DFT-r2SCAN run on CsMg4SbAs2 (No. 123) finished: volume of the unit cell = 231.2 Å³, number of formula units Z = 1, volume per atom = 28.90 Å³
DFT-PBEsol run on Zn4P2BrCl (No. 82) finished: volume of the unit cell = 353.8 Å³, number of formula units Z = 2
DFT-r2SCAN run on Ba2CaMgSi2 (No. 26) finished: volume of the unit cell (12 atoms) = 365.6 Å³, volume per atom = 30.47 Å³
vdW-DF3-opt2 run on Ga(OH)2F (No. 14) finished: volume of the unit cell = 216.5 Å³, number of formula units Z = 4
DFT-r2SCAN run on Fe5Ir (No. 12) finished: volume of the unit cell (Z = 2) = 148.0 Å³
DFT-PBEsol run on Ni5Ag2Sb (No. 139) finished: volume of the unit cell (Z = 2) = 206.9 Å³, volume per atom = 12.93 Å³
DFT-r2SCAN run on Hf2Rh3Al (No. 164) finished: volume of the unit cell (Z = 2) = 192.2 Å³
DFT-HSE06 run on CaYCuZn (No. 216) finished: volume of the unit cell (16 atoms) = 366.5 Å³, volume per atom = 22.90 Å³
DFT-PBEsol run on AuBr (Fm-3m) finished: volume of the unit cell = 178.4 Å³, number of formula units Z = 4
HSE06+D3 run on ScAsS4 (No. 2) finished: volume of the unit cell = 281.3 Å³, number of atoms in the cell = 12
DFT (LDA) run on Ga3AlP4 (No. 156) finished: volume of the unit cell = 160.6 Å³, number of formula units Z = 1
r2SCAN+rVV10 run on Ni2InTe3 (No. 164) finished: volume of the unit cell (Z = 2) = 269.3 Å³
r2SCAN+rVV10 run on TlI-type TlBr finished: volume of the unit cell = 261.4 Å³, number of atoms in the cell = 8
r2SCAN+rVV10 run on CuGaTe4Cl4 (P21/c) finished: volume of the unit cell (Z = 4) = 1161 Å³, volume per atom = 29.03 Å³
optPBE-vdW run on CsVI6 (No. 216) finished: volume of the unit cell = 1441 Å³, number of atoms in the cell = 32
r2SCAN+D3(BJ) run on Te2As2Se (No. 166) finished: volume of the unit cell (hexagonal axes) = 396.8 Å³, number of formula units Z = 3
rev-vdW-DF2 run on InGaPAs (No. 25) finished: volume of the unit cell = 100.3 Å³, number of formula units Z = 1
DFT-r2SCAN run on Ba2SiO4 (No. 70) finished: volume of the unit cell = 978.7 Å³, number of atoms in the cell = 56
DFT-r2SCAN run on stephanite (Ag5SbS4) finished: volume of the unit cell (Z = 4) = 850.0 Å³
EAM (force field) run on ZrTa3W8 (No. 156) finished: volume of the unit cell = 215.5 Å³, number of atoms in the cell = 12, volume per atom = 17.95 Å³
DFT-PBEsol run on AlIn3Sb3N (No. 160) finished: volume of the unit cell (hexagonal axes, 24 atoms) = 661.0 Å³
DFT-r2SCAN run on Ca3(SeO3)2Cl2 (No. 5) finished: volume of the unit cell = 435.8 Å³, number of atoms in the cell = 26
MACE-MPA-0 (machine-learned potential) run on CaIn2O4 (No. 11) finished: volume of the unit cell = 207.0 Å³, number of atoms in the cell = 14
r2SCAN+D3(BJ)+SOC run on Au3Ge (Pm-3m) finished: volume of the unit cell (4 atoms) = 69.39 Å³
Stillinger-Weber (force field) run on HgZn4S2Te3 (R3m) finished: volume of the unit cell (hexagonal axes) = 770.6 Å³, number of formula units Z = 3
optB88-vdW run on Sr2CuO2Cl (No. 166) finished: volume of the unit cell (hexagonal axes) = 381.3 Å³, number of formula units Z = 3
r2SCAN+rVV10 run on BaPd2Sb2 (No. 139) finished: volume of the unit cell (Z = 2) = 245.8 Å³
r2SCAN+D4 run on K2MgCl2I2 (No. 139) finished: volume of the unit cell = 440.2 Å³, number of formula units Z = 2
r2SCAN+rVV10 run on Na2AgAuTe2 (No. 187) finished: volume of the unit cell = 154.1 Å³, number of atoms in the cell = 6
r2SCAN+rVV10 run on defect chalcopyrite CdGa2Te4 (I-4) finished: volume of the unit cell = 447.4 Å³, number of formula units Z = 2
DFT-r2SCAN run on δ-NiIn (No. 221) finished: volume of the unit cell (Z = 1) = 30.29 Å³
DFT-r2SCAN run on W3Mo5N8 (No. 8) finished: volume of the unit cell = 325.3 Å³, number of formula units Z = 2